Q: What does r2SCAN with HSE06 band edges give for an oxygen monovacancy in O9 Sr4 Ta2 (space group P6_3/m) (12i position, fractional coordinates 0.08, 0.35, 0.6)?
A: The trap level Et − Ev (-1/-2) is 5.63 eV and the trap depth Ec − Et (-1/-2) is 0.25 eV.

As measured, Si (Fd-3m) has a defect level above the valence band of 0.09 eV (single crystal, for Pt, double donor, +/++, substitutional, DLTS), a defect level above the valence band of 0.35 eV (for Pt, donor), a defect level below the conduction band of 0.85 eV (for Pt, donor level, substitutional), a defect level above the valence band of 0.92 eV (for Pt, acceptor, upper of two levels) and a defect level below the conduction band of 0.25 eV (for Pt, deep acceptor).
Q: What does HSE06 give for substitutional platinum in elemental silicon?
A: The trap level Et − Ev (+2/+1) is 0.05 eV, the trap depth Ec − Et (+2/+1) is 1.09 eV, the trap level Et − Ev (+1/0) is 0.38 eV, the trap depth Ec − Et (+1/0) is 0.76 eV, the trap level Et − Ev (0/-1) is 0.84 eV and the trap depth Ec − Et (0/-1) is 0.30 eV.

Task: estimate the r2SCAN+rVV10 with HSE06 band edges result for interstitial hydrogen in wurtzite magnesium selenide (space group P6_3mc).
Answer: trap level Et − Ev (+1/-1) 2.09 eV and trap depth Ec − Et (+1/-1) 1.59 eV

Task: estimate the HSE06 result for substitutional nitrogen on the oxygen site in O20 Sn7 Ti3 (space group Cmmm) (4h site at (0.19, 0, 0.5)).
Answer: trap level Et − Ev (0/-1) 1.95 eV and trap depth Ec − Et (0/-1) 1.75 eV

Q: What does r2SCAN with HSE06 band edges give for an oxygen self-interstitial in corundum-type gallia?
A: The trap level Et − Ev (+2/+1) is 0.75 eV, the trap depth Ec − Et (+2/+1) is 3.87 eV, the trap level Et − Ev (+1/0) is 1.37 eV, the trap depth Ec − Et (+1/0) is 3.25 eV, the trap level Et − Ev (0/-2) is 3.47 eV and the trap depth Ec − Et (0/-2) is 1.15 eV.

Task: estimate the HSE06 result for substitutional lithium on the strontium site in strontium gallate (space group P2_1/c) (site multiplicity 4, Wyckoff letter e, coordinates 0.22 0.61 0.23).
Answer: trap level Et − Ev (+1/0) 0.38 eV, trap depth Ec − Et (+1/0) 4.19 eV, trap level Et − Ev (0/-1) 1.09 eV and trap depth Ec − Et (0/-1) 3.48 eV

Task: estimate the HSE06 result for a neodymium monovacancy in F1 Na5 Nd4 O16 Si4 (space group I-4) (remark: further charges may be stable; 4f levels left out).
Answer: trap level Et − Ev (0/-1) 1.11 eV, trap depth Ec − Et (0/-1) 5.21 eV, trap level Et − Ev (-1/-3) 2.04 eV and trap depth Ec − Et (-1/-3) 4.29 eV

Task: estimate the r2SCAN with HSE06 band edges result for a nitrogen-on-silicon antisite in Ca5 N6 Si2 (space group C2/m) (4i position, fractional coordinates 0.35, 0, 0.93) (remark: further charges may be stable).
Answer: trap level Et − Ev (+1/-1) 1.61 eV, trap depth Ec − Et (+1/-1) 2.11 eV, trap level Et − Ev (-1/-3) 2.48 eV and trap depth Ec − Et (-1/-3) 1.24 eV

Task: estimate the r2SCAN with HSE06 band edges result for a strontium-on-copper antisite in As1 Cu1 Sr1 (space group P6_3/mmc).
Answer: trap level Et − Ev (+1/0) 0.51 eV and trap depth Ec − Et (+1/0) 0.03 eV

Q: What does r2SCAN+rVV10 with HSE06 band edges give for substitutional tin on the antimony site in ordered Sb2Se1.5S1.5 (space group Pmc2_1) (2b site (0.5, 0.42, 0.94)) (remark: further charges may be stable)?
A: The trap level Et − Ev (+1/-1) is 0.50 eV and the trap depth Ec − Et (+1/-1) is 0.99 eV.

Q: What does r2SCAN+rVV10 with HSE06 band edges give for a molybdenum monovacancy in 3R-molybdenum(IV) telluride (remark: further charges may be stable)?
A: The trap level Et − Ev (+1/0) is 0.30 eV, the trap depth Ec − Et (+1/0) is 0.95 eV, the trap level Et − Ev (0/-1) is 0.57 eV, the trap depth Ec − Et (0/-1) is 0.68 eV, the trap level Et − Ev (-1/-2) is 0.79 eV and the trap depth Ec − Et (-1/-2) is 0.45 eV.

Task: estimate the r2SCAN result for substitutional molybdenum on the silicon site in Si40N40O20 glass (site-averaged) (remark: the same calculation in HSE06 failed its lab check in oxides; a learned potential made the glass).
Answer: trap level Et − Ev (+2/+1) -0.22 eV, trap level Et − Ev (+1/0) 1.08 eV and trap level Et − Ev (0/-1) 2.66 eV